First-principles data

- Mg2HgS3 (Fdd2), S on Hg's site, in the growth that favours it most: r2SCAN with HSE06 band edges (remark: further charges may be stable) defect formation energy at the valence band maximum (q = +2) 0.52 eV, defect formation energy at the valence band maximum (q = +1) 0.90 eV, defect formation energy at the valence band maximum (q = 0) 1.93 eV, defect formation energy at the valence band maximum (q = -1) 3.95 eV, defect formation energy at the valence band maximum (q = -2) 5.88 eV
- Zn2TeSe (I-42d), F on Se's site, in the growth that favours it most: r2SCAN+rVV10 with HSE06 band edges defect formation energy at the valence band maximum (q = +1) 0.34 eV, defect formation energy at the valence band maximum (q = 0) 2.13 eV, defect formation energy at the valence band maximum (q = -1) 3.13 eV
- monoclinic C1 Cu1 Li1 O3 (P21/c, monoclinic), copper self-interstitial (Cu(i)), at the chemical potential limit most favorable to the defect: r2SCAN with HSE06 band edges (remark: further charges may be stable) defect formation energy at the valence band maximum (q = +1) 1.48 eV, defect formation energy at the valence band maximum (q = 0) 3.65 eV, defect formation energy at the valence band maximum (q = -1) 5.08 eV
- α-TeO2 (P41212), interstitial O, in the growth that favours it most: r2SCAN with HSE06 band edges (remark: further charges may be stable) defect formation energy at the valence band maximum (q = 0) 2.26 eV, defect formation energy at the valence band maximum (q = -2) 5.63 eV
- Sr4Se3S (P4/mmm), Cr on Sr's site, site 2h at 0.5 0.5 0.25, in the growth that favours it most: r2SCAN+rVV10 with HSE06 band edges defect formation energy at the valence band maximum (q = +2) 0.58 eV, defect formation energy at the valence band maximum (q = +1) 0.09 eV, defect formation energy at the valence band maximum (q = 0) 1.43 eV, defect formation energy at the valence band maximum (q = -1) 3.79 eV
- monoclinic C1 F1 N2 Y1 (P21/m, monoclinic), silicon dopant on a nitrogen site (SiN), 2e (0.56, 0.25, 0.78), μ_i from equilibrium with the host's decomposition phases: r2SCAN with HSE06 band edges (remark: further charges may be stable) defect formation energy at the valence band maximum (q = +3) 2.32 eV, defect formation energy at the valence band maximum (q = +2) 3.71 eV, defect formation energy at the valence band maximum (q = +1) 5.60 eV, defect formation energy at the valence band maximum (q = 0) 7.32 eV, defect formation energy at the valence band maximum (q = -1) 10.12 eV
- CuGa2AsSe2 (I-4m2), As on Se's site, in the growth that favours it most: r2SCAN with HSE06 band edges (remark: further charges may be stable) defect formation energy at the valence band maximum (q = 0) 0.57 eV, defect formation energy at the valence band maximum (q = -1) 1.04 eV
- brannerite-type MgV2O6 (C2/m, monoclinic), nitrogen dopant on an oxygen site (N(O)), Wyckoff position 4i (0.31, 0, 0.44), at the chemical potential limit that most favours the defect: r2SCAN with HSE06 band edges defect formation energy at the valence band maximum (q = +3) -1.14 eV, defect formation energy at the valence band maximum (q = +2) 0.53 eV, defect formation energy at the valence band maximum (q = 0) 4.46 eV, defect formation energy at the valence band maximum (q = -1) 6.37 eV
- bulk Janus 2H-MoSeS, holmium dopant on a molybdenum site (HoMo), at the chemical potential limit most favorable to the defect: r2SCAN+rVV10 with HSE06 band edges (remark: further charges may be stable) defect formation energy at the valence band maximum (q = +1) 4.46 eV, defect formation energy at the valence band maximum (q = -1) 4.12 eV
- monoclinic RbTaO3 (C2/m), O vacancy, site 4i at 0.12 0 0.45, in the growth that favours it most: r2SCAN with HSE06 band edges defect formation energy at the valence band maximum (q = +2) -6.24 eV, defect formation energy at the valence band maximum (q = +1) -2.51 eV, defect formation energy at the valence band maximum (q = 0) 1.55 eV
- monoclinic Al2 Ga1 Sb3 (Cc, monoclinic), aluminum antisite on the gallium site (AlGa), at the chemical potential limit most favorable to the defect: r2SCAN+rVV10 with HSE06 band edges defect formation energy at the valence band maximum (q = 0) 0.02 eV
- rutile GeO2 (P42/mnm, tetragonal), interstitial lithium atom (Li(i)), at the chemical potential limit most favorable to the defect: r2SCAN with HSE06 band edges defect formation energy at the valence band maximum (q = +1) -1.28 eV, defect formation energy at the valence band maximum (q = 0) 2.43 eV